Computed values

Task: estimate the r2SCAN result for LiCuO [P63/mmc, #194].
Answer: magnetic moment per atom 0.00 Bohr magnetons per atom

Task: estimate the r2SCAN result for ScMgPdCu [P4/nmm, #129].
Answer: magnetic moment per atom 0.00 Bohr magnetons per atom

Task: estimate the Stillinger-Weber (force field) result for ordered HgSe0.25S0.75 [Pmm2, #25].
Answer: elastic Debye temperature θ_D 192.3 K

Task: estimate the PBE result for the (10-10) face of Pd5Ni [P-3m1, #164] (7.2 Å thick film).
Answer: magnetic moment per atom 0.40 Bohr magnetons per atom

Q: What does r2SCAN give for Mn3Ir5P [P4/nmm]?
A: The E_form is -0.43 eV/atom.

Q: What does r2SCAN give for SrIr2GeAs [I4mm, #107]?
A: The mass density is 10.29 g/cm³, the decomposition energy (negative if stable) is 26 meV per atom, the crystal binding energy relative to isolated atoms is 5.26 eV/atom and the density of states at the Fermi level is 0.34 per eV per atom.

Q: What does a calculation of effective masses (r2SCAN on HSE06's structure, without spin-orbit coupling) give for CuGaSi2As4 [P-42c, #112]?
A: The m_h* along the lightest direction is 0.26 m0, the highest hole effective mass in any crystal direction is 0.37 m0, the energy separation to the next band at the valence band maximum is 0.12 eV, the minimum energy separation to the next conduction band for states near the CBM is 0.58 eV, the smallest energy separation to the next band among states near the valence band maximum is 0.05 eV and the abs(E_c↑ − E_c↓) is 0.00 eV.

Task: estimate the r2SCAN result for Li2LaGaS4 [I-42m, #121].
Answer: computed band gap 2.58 eV

Task: estimate the r2SCAN+rVV10 result for Li5NSe [P-6m2, #187].
Answer: mass density 2.49 g/cm³ and crystal binding energy relative to isolated atoms 2.94 eV/atom

Task: estimate the EAM (force field) result for D03 Cu3Al (under 5 GPa pressure).
Answer: atomic volume 11.0 Å3/atom

Task: estimate the rev-vdW-DF2 result for an ultrathin sheet of PbSnO2 [P4mm, #99] (4-layer-thick film).
Answer: cleavage energy 0.74 J/m2

Task: estimate the r2SCAN+U result for LiCrGeO4 [P4122].
Answer: E_form -2.25 eV/atom

Q: What does r2SCAN+rVV10 give for HCN [Imm2]?
A: The mass density is 1.20 g/cm³, the decomposition energy (negative if stable) is 508 meV per atom and the crystal binding energy relative to isolated atoms is 4.63 eV/atom.

Q: What does PBE give for GdTiN2 [R-3m, #166]?
A: The max. atomic moment is 6.77 μB, the magnetization is 1.64 T, the absolute value of the spin polarization at E_F is 18 % and the ferromagnetic stabilization energy relative to the lowest competing magnetic order is 4 meV per magnetic atom.

Task: estimate the r2SCAN result for ZrMnAl2 [P4/mmm, #123].
Answer: atomic volume 16.6 Å3/atom

Q: What does LDA give for YScN2 [P-4m2, #115]?
A: The min. optical phonon freq. at Γ (imag. as negative) is 208.1 cm-1.